Simulation summary

MnNiN2 (space group I-42d) was studied in AM05, where its calculated band gap equals 0.00 eV.

CsRb2BiCl6 (space group P21/c) was studied in r²SCAN+rVV10, where its quadrupole coupling size (Rb) equals 10.2 MHz, its highest NQR line (Rb) equals 5.26 MHz, its field gradient Vzz (Bi) equals -4.18 ×10²¹ V/m², its field gradient's asymmetry (Bi) equals 0.83, its quadrupole coupling size (Bi) equals 42.7 MHz and its highest NQR line (Bi) equals 6.70 MHz.

Within r²SCAN, monoclinic rhenium(IV) oxide (space group P21/c, no. 14) is found to have a states at Fermi level with spin-orbit coupling of 0.13 per eV per atom.

Al4P2AsSb (space group Amm2, no. 38) (biaxially strained by -0.75% in the (001) plane) was studied in GFN1-xTB (tight binding), where its energy relative to the unstrained cell equals 0.734 meV/atom and its mean in-plane stress, positive in tension equals -0.697 GPa.

Platinum on the zinc site in double perovskite La2ZnPtO6 was studied in r²SCAN with HSE06 band edges (remark: further charges may be stable), where its transition level above valence band (+2/+1) equals 1.80 eV, its transition level below conduction band (+2/+1) equals 1.55 eV, its transition level above valence band (+1/0) equals 2.12 eV, its transition level below conduction band (+1/0) equals 1.22 eV and its transition level above valence band (0/-1) equals 2.75 eV.

Tl2PuO2Cl4 (space group C2/m, no. 12) was studied in r²SCAN+rVV10, where its energy above hull equals 76 meV/atom, its cohesive energy equals 3.99 eV/atom, its density equals 6.20 g/cm³ and its formation energy with spin-orbit coupling equals -1.825 eV/atom.

IrPdSn2 (space group Pmc21) was studied in r²SCAN, where its elastic constant (C44) equals 79.2 GPa, its elastic constant (C55) equals 91.3 GPa and its elastic constant (C66) equals 38.9 GPa.

intermetallic YbPdAl2 (space group Cmcm, no. 63) was studied in r²SCAN, where its unscreened plasma energy of free electrons equals 4.12 eV, its least unscreened plasma energy over polarisations equals 3.90 eV, its lowest plasmon equals 14.87 eV, its plasmonic quality −ε1/ε2 at 633 nm equals 0.29, its sunlight absorbed by an opaque piece equals 38 % and its daylight through a 10 nm film equals 30 %.